Simulation summary

* tetragonal SrMoO4: r²SCAN cell volume 350.9 Å³, number of formula units Z 4, volume per atom 14.62 Å³
* ZrAuCd (P-62m): r²SCAN unit cell volume (Z = 3) 178.7 Å³
* TlAgCrCl6 (C2): r2SCAN+U+rVV10 volume of the conventional unit cell (18 atoms) 483.5 Å³
* Ni2CuIn2 (P-3m1): r²SCAN volume of the unit cell (Z = 1) 78.78 Å³